SrO2 (I4/mmm, tetragonal) | r2SCAN | volume of the unit cell 83.55 Å³ | number of atoms in the cell 6 | volume per atom 13.93 Å³
AgAu2TaTe4 (P4/n) | r2SCAN+rVV10 | cell volume (16 atoms) 606.4 Å³
NbW3S6Se2 (Amm2) | r2SCAN+D3(BJ) | unit-cell volume 453.1 Å³ | number of formula units Z 2
CdZn3Se3Te (Pmm2, orthorhombic) | PBE | unit cell volume 212.2 Å³ | number of formula units Z 1
BaSr3O4 (R-3) | r2SCAN | volume of the conventional unit cell (hexagonal axes) 3054 Å³ | number of formula units Z 21
Nb2Ag (P4/nmm, tetragonal) | MS-PBEl | unit cell volume (6 atoms) 105.8 Å³
Bi3SbS4O4 (Amm2, orthorhombic) | PBEsol | cell volume V (Z = 2) 436.6 Å³
Nb2WSi2 (P4/mbm, tetragonal) | r2SCAN | cell volume (Z = 2) 152.7 Å³ | volume per atom 15.27 Å³
Zn4SSe3 (P3m1, trigonal) | PBEsol | volume of the unit cell 172.5 Å³ | number of formula units Z 1 | volume per atom 21.57 Å³
NpAsS (P4/nmm, tetragonal) | PET-OMat-S (machine-learned potential) | volume of the unit cell 120.8 Å³ | number of formula units Z 2
MgBe3Te4 (Pmn21, orthorhombic) | HSE06 | unit cell volume 398.1 Å³ | number of formula units Z 2
LaTi2PdRh (Fmm2, orthorhombic) | PET-MAD-S 1.6 (machine-learned potential) | unit cell volume (20 atoms) 408.6 Å³